Computed values

Crystal & Space group & Functional & Remark & Magnetic moment per formula unit [μB] \\
\hline
vanadium(III) chloride (VCl$_{3}$) & R$\bar{3}$ & r2SCAN+rVV10 & the magnetic order is undecided & 2.0 \\
Gd$_{2}$ScInO & P4/mmm & r²SCAN & not the ground state & 15.76 \\
Sm$_{6}$Ge$_{3}$Se$_{14}$ & P3 & r2SCAN+rVV10 & 4f moments left out & 0.00 \\
Co$_{2}$CuAl$_{4}$ & C2/m & GGA-PBEsol & another spin order may be lower & 0.68 \\